DFT results

Task: estimate the DFT-HSE06 result for Bi$_2$MgTe$_4$ (R-3m, no. 166).
Answer: calculated band gap 1.2 eV

Task: estimate the DFT-r2SCAN result for PtGeAs (P2$_1$/c, no. 14).
Answer: calculated band gap 0.1 eV

Q: What does LAK give for HgSnSeTe (P63mc) (at 4.5 GPa) (remark: doubtful: so small a gap may close between the k-points)?
A: The calculated band gap is 0.0 eV.

Q: What does DFT-HSE06 give for Ge$_3$SSe$_5$ (P3m1, no. 156) (fixed Sn$_3$SSe$_5$ cell)?
A: The calculated band gap is 0.0 eV.